A vacancy on the Cu sublattice in monoclinic LiCuCO3 [P21/c, no. 14] was studied in r2SCAN with HSE06 band edges (remark: further charges may be stable), where its (0/1-) acceptor level above the valence band equals 1.01 eV and its (0/1-) acceptor level below the conduction band equals 2.55 eV. Interstitial Ni in amorphous ZrO2 (mean over sites) was studied in DFT-r2SCAN (remark: the same calculation in HSE06 failed its lab check; a learned potential made the glass), where its (3+/2+) triple donor level above the valence band equals 0.46 eV, its (2+/1+) double donor level above the valence band equals 2.14 eV and its (1+/0) donor level above the valence band equals 2.99 eV. K on Ba's site in BaLa2Sc2O7 [P42/mnm] was studied in DD-RSH-CAM (remark: further charges may be stable), where its (0/1-) acceptor level above the valence band equals 1.52 eV and its (0/1-) acceptor level below the conduction band equals 5.03 eV. O vacancy in Au(SeO3)Cl [P-1] (site 2i at 0.34 0.65 0.05) was studied in r2SCAN+rVV10 with HSE06 band edges (remark: further charges may be stable), where its (2+/1+) double donor level above the valence band equals 0.46 eV, its (2+/1+) double donor level below the conduction band equals 2.30 eV, its (1+/0) donor level above the valence band equals 0.65 eV and its (1+/0) donor level below the conduction band equals 2.11 eV. Within DD-RSH-CAM, N on S's site in Ag2MgSiS4 [I-4] (remark: further charges may be stable) is found to have a (1+/0) donor level above the valence band of 0.36 eV, a (1+/0) donor level below the conduction band of 3.27 eV, a (0/1-) acceptor level above the valence band of 1.07 eV and a (0/1-) acceptor level below the conduction band of 2.56 eV. Within DD-RSH-CAM, Li on Zn's site in ZnTi(BO3)2 [P21/c] (remark: further charges may be stable) is found to have a (0/1-) acceptor level above the valence band of 1.80 eV and a (0/1-) acceptor level below the conduction band of 4.16 eV. Se vacancy in Ba3Bi2Se6 [C2/m] (site 4i at 0.19 0 0.25) was studied in DFT-HSE06 (remark: further charges may be stable), where its (2+/1+) double donor level above the valence band equals 1.24 eV, its (2+/1+) double donor level below the conduction band equals 0.00 eV, its (1+/0) donor level above the valence band equals 1.24 eV and its (1+/0) donor level below the conduction band equals 0.00 eV. Si on Al's site in Al4TiO8 [C2/m] (site 4i at 0.46 0 0.29) was studied in r2SCAN with HSE06 band edges (remark: further charges may be stable; Its formation energy is below zero at every Fermi level, so either the crystal takes up this defect in bulk, or a competing phase that would limit it isn't listed), where its (1+/0) donor level above the valence band equals 3.17 eV and its (1+/0) donor level below the conduction band equals 1.01 eV. Within DFT-HSE06, Ta on Hf's site next to Y on Hf's site in HfO2 [Pca21] (remark: some electrons of Ta_Hf–Y_Hf(-5) may be the host's own; Ta_Hf–Y_Hf(-5) may not be converged; some electrons of Ta_Hf–Y_Hf(-6) may be the host's own; Ta_Hf–Y_Hf(-6) may not be converged) is found to have a (5-/6-) transition level above the valence band of 5.72 eV and a (5-/6-) transition level below the conduction band of 0.37 eV. Within r2SCAN with HSE06 band edges, an O self-interstitial in rhombohedral K2Ge(IO3)6 [R-3, no. 148] is found to have a (0/1-) acceptor level above the valence band of 2.22 eV, a (0/1-) acceptor level below the conduction band of 2.31 eV, a (1-/2-) double acceptor level above the valence band of 2.39 eV and a (1-/2-) double acceptor level below the conduction band of 2.14 eV. A F atom occupying a S lattice site in orthorhombic ordered CdSe0.75S0.25 [Pmn21, no. 31] was studied in DFT-HSE06, where its (1+/0) donor level above the valence band equals 1.70 eV and its (1+/0) donor level below the conduction band equals 0.02 eV. A Si atom occupying a Ga lattice site adjacent to a Cu atom occupying a Ga lattice site in zinc-blende GaAs [F-43m, no. 216] was studied in DFT-r2SCAN, where its (0/1-) acceptor level above the valence band equals 0.22 eV. Within r2SCAN with HSE06 band edges, a vacancy on the As sublattice in hexagonal Ba3(BO3)As [P63/mmc, no. 194] (remark: further charges may be stable) is found to have a (2+/1+) double donor level above the valence band of 0.85 eV, a (2+/1+) double donor level below the conduction band of 1.45 eV, a (1+/0) donor level above the valence band of 2.23 eV and a (1+/0) donor level below the conduction band of 0.06 eV. S on Te's site in Ga2TeS2 [I41md] was studied in r2SCAN+rVV10 with HSE06 band edges (remark: further charges may be stable), where its (1+/0) donor level above the valence band equals 0.12 eV and its (1+/0) donor level below the conduction band equals 2.90 eV. Within DFT-HSE06, Si on N's site in amorphous Si3N4 (mean over sites) (remark: this method failed its lab check in oxides; a learned potential made the glass) is found to have a (1+/1-) transition level above the valence band of 2.21 eV and a (1+/1-) transition level below the conduction band of 2.00 eV. Within DD-RSH-CAM, Ti on Sr's site in SrTiO3 [P4mm] (remark: further charges may be stable; By its imaginary polar vibration the perfect crystal would distort at 0 K, and these numbers are for the undistorted form) is found to have a (2+/1+) double donor level above the valence band of 2.55 eV. A H interstitial in low quartz (SiO2) was studied in DFT-r2SCAN, where its (1+/1-) transition level above the valence band equals 4.20 eV. Within r2SCAN with HSE06 band edges, a Sb atom occupying a Sn lattice site in half-Heusler HfNiSn (remark: further charges may be stable; Its formation energy is below zero at every Fermi level, so either the crystal takes up this defect in bulk, or a competing phase that would limit it isn't listed) is found to have a (1+/0) donor level above the valence band of 0.45 eV and a (1+/0) donor level below the conduction band of 0.01 eV. A N atom occupying an O lattice site in tetragonal HfSiO4 [I41/amd, no. 141] was studied in DFT-HSE06, where its (2+/1+) double donor level above the valence band equals 1.12 eV, its (2+/1+) double donor level below the conduction band equals 6.12 eV, its (1+/0) donor level above the valence band equals 1.39 eV, its (1+/0) donor level below the conduction band equals 5.85 eV, its (0/1-) acceptor level above the valence band equals 2.60 eV and its (0/1-) acceptor level below the conduction band equals 4.64 eV. A vacancy on the O sublattice in tetragonal La2Ag2O2TeSe [P4mm, no. 99] was studied in r2SCAN with HSE06 band edges (remark: further charges may be stable), where its (2+/1+) double donor level above the valence band equals 0.85 eV, its (2+/1+) double donor level below the conduction band equals 1.20 eV, its (1+/0) donor level above the valence band equals 1.80 eV and its (1+/0) donor level below the conduction band equals 0.24 eV. A Sr-on-Dy antisite in double perovskite Sr2DyNbO6 was studied in DD-RSH-CAM (remark: further charges may be stable; 4f levels left out), where its (1+/1-) transition level above the valence band equals 1.80 eV and its (1+/1-) transition level below the conduction band equals 4.37 eV. Within r2SCAN with HSE06 band edges, a C atom occupying a N lattice site in orthorhombic SrNH [Pnma, no. 62] is found to have a (3+/2+) triple donor level above the valence band of 0.85 eV, a (3+/2+) triple donor level below the conduction band of 2.32 eV, a (0/1-) acceptor level above the valence band of 1.72 eV and a (0/1-) acceptor level below the conduction band of 1.45 eV. Within DFT-r2SCAN, a vacancy on the Al sublattice adjacent to a Zn atom occupying an Al lattice site in wurtzite AlN [P63mc, no. 186] (remark: Zn_Al–v_Al(-4) may not be converged; Zn_Al–v_Al can rearrange into a lower defect) is found to have a (3-/4-) transition level above the valence band of 3.01 eV. A Mo atom occupying a vanadium lattice site in scheelite-type LuVO4 [I41/a, no. 88] was studied in r2SCAN with HSE06 band edges (remark: further charges may be stable), where its (1+/0) donor level above the valence band equals 3.27 eV and its (1+/0) donor level below the conduction band equals 0.90 eV.